tetragonal Sc2NiAl in P4/mmm, no. 123 by HSE -> unit-cell volume (4 atoms) 70.69 Å³
tetragonal Rb2SnClBr5 in I4mm, no. 107 by r²SCAN -> conventional cell volume (18 atoms) 607.3 Å³, volume per atom 33.74 Å³
calcium oxide by MACE-MPA-0 (machine-learned potential) -> volume of the unit cell 112.8 Å³, number of formula units Z 4
monoclinic YThB5 in P21/c, no. 14 by r²SCAN -> conventional cell volume (28 atoms) 362.9 Å³, volume per atom 12.96 Å³